Computed values

LaMnOTe2 (C2/m); v2-sregTM; net spin moment: 0.81 μB/atom
Sc<sub>2</sub>SnO<sub>4</sub> (Pca2<sub>1</sub>); r²SCAN+rVV10; net spin moment: 0.00 μB/atom
Ti<sub>3</sub>AuAl<sub>2</sub> (Cmmm); r2SCAN meta-GGA; net spin moment: 0.00 μB/atom
La<sub>3</sub>Cr<sub>2</sub>AmV<sub>2</sub>O<sub>12</sub> (P2); r²SCAN+U; net spin moment: 0.00 μB/atom
Co<sub>8</sub>RuSe<sub>8</sub> (Fm-3m); r2SCAN meta-GGA; net spin moment: 0.00 μB/atom
AcCrGeO6 (P-31c); r²SCAN+U; net spin moment: 0.11 μB/atom
K<sub>2</sub>AgVS<sub>4</sub> (Fddd); HSE06 hybrid DFT; net spin moment: 0.00 μB/atom
MgHg<sub>4</sub>Te<sub>5</sub> (P3m1); r²SCAN+rVV10; net spin moment: 0.00 μB/atom